Calculated properties

Compound  Space group  Case  Functional  Remark  Result
Nb2Ge  No. 139  -  r2SCAN meta-GGA  -  E_form -0.43 eV/atom
amorphous Zn0.51In0.33Mg0.16O1.165  -  -  r2SCAN+rVV10  a learned potential made the glass; this method failed its lab check; its conductivities tend to be low  Allen-Feldman thermal conductivity at 100 K 0.435 W m⁻¹ K⁻¹; Allen-Feldman thermal conductivity at 150 K 0.568 W m⁻¹ K⁻¹; Allen-Feldman thermal conductivity at 200 K 0.659 W m⁻¹ K⁻¹; Allen-Feldman thermal conductivity at 250 K 0.721 W m⁻¹ K⁻¹; Allen-Feldman thermal conductivity at 400 K 0.814 W m⁻¹ K⁻¹; Allen-Feldman thermal conductivity at 500 K 0.841 W m⁻¹ K⁻¹
VWFe  No. 129  -  r2SCAN meta-GGA  -  magnetization 0.46 T; spin polarisation P(E_F) 0.0 %
LiPrO2  No. 14  point defect Li_Pr  r2SCAN with HSE06 band edges  further charges may be stable  PL FWHM (300 K, electron capture, initial charge -1) 0.65 eV
La2Co3  No. 64  (001)-oriented surface, terminated by half a plane of Co over La  r2SCAN meta-GGA  -  surface energy per unit area 1.00 J/m2
Zr3NiAl3Ge2  P-62m  -  r2SCAN meta-GGA  -  ε_2^inter(3 eV) 19; ε_2^inter(5 eV) 14
FrTl4Br5  No. 71  -  r2SCAN+rVV10  -  distance to the convex hull 52 meV/atom; density 6.20 g/cm^3; E_form (SOC) -1.042 eV/atom
CrMnPt14  No. 123  -  r2SCAN meta-GGA  -  E_form -0.22 eV/atom
PdCu2Ga  No. 123  -  DFT-LDA  -  cell volume per atom 12.5 Å3/atom
HfSe3  Cmcm  (010) surface, ending in 2 Se over Hf, from the bulk band edges  r2SCAN+rVV10  -  E_vac − E_CBM 5.10 eV
Mg4Rh3Ag  No. 139  -  r2SCAN meta-GGA  -  ε_2^inter(3 eV) 8.7; ε_2^inter(5 eV) 4.2
InSnBi  No. 215  -  TM  doubtful  density of electronic states g(E) within roughly 0.4 eV on either side of the Fermi level 0.557 states/eV per atom
Rb(O2)F2  P-1  -  r2SCAN+rVV10  -  effective mass of electrons in the layer plane 37 m_0; electron effective mass m_n* (density of states) 23 m_0; conduction band effective density of states N_c at 300 K 2.8e+21 per cm³; ΔE to next CB (same spin) 0.65 eV; hole mass 9.7 m_0; hole eff. mass (in-plane) 9.9 m_0
AlSb  Cmcm  -  DFT-LDA  -  density of electronic states g(E) within roughly 0.2 eV on either side of the Fermi level 0.336 states/eV per atom; mean Fermi velocity ⟨v_F⟩ 8.428 10⁵ m/s
paralaurionite (lead hydroxide chloride)  -  point defect C_O  r2SCAN+rVV10 with HSE06 band edges  -  zero-phonon line energy E_ZPL for capture of a hole by the defect with charge 0 2.13 eV; lattice reorganization energy λ (h⁺ capture, initial q = 0) 1.10 eV; average phonon energy ⟨ħω⟩ for hole trapping at a defect of charge 0 41 meV; classical barrier height E_b for nonradiative h⁺ capture at q = 0 0.24 eV; peak emission energy E_em for hole capture at charge 0 (if radiative) 1.03 eV; FWHM at 300 K of the luminescence from hole capture by a centre of charge 0 0.62 eV
MnZnF4  No. 2  -  HSE06 hybrid DFT  not the ground state  theoretical energy gap 3.76 eV
LaCuZnGa2  I-4m2  -  HSEsol  -  density of electronic states g(E) within roughly 0.2 eV on either side of the Fermi level 0.318 states/eV per atom
Mg2PdZn2  No. 15  -  r2SCAN meta-GGA  -  average Bader volume of Mg 6.3 Å³; average Bader volume of Pd 28.4 Å³; average Bader volume of Zn 20.8 Å³
BiCoSbO6  No. 102  -  r2SCAN+U  -  theoretical energy gap 0.00 eV
YIrGa5  No. 123  -  vdW-DF3-opt2  -  E_form -0.55 eV/atom
β-Ga2O3(010)–HfN interface  -  -  r2SCAN meta-GGA  -  specific interface energy γ_i 0.20 J/m2
Rb2AgVS4  No. 70  -  DFT (PBEsol)  -  E_form -0.96 eV/atom
Ta4GaGeC2  No. 187  -  r2SCAN meta-GGA  -  ε_2^inter(0.5 eV) 38; ε_2^inter(0.75 eV) 36; ε_2^inter(1 eV) 44; ε_2^inter(1.25 eV) 36; ε_2^inter(1.5 eV) 24; ε_2^inter(2 eV) 17
ordered Sr0.5Ca0.5Br  No. 166  -  DFT (PBEsol)  -  wavenumber of the lowest-lying optical phonon at the Brillouin zone centre (negative if imaginary) 32.40 cm⁻¹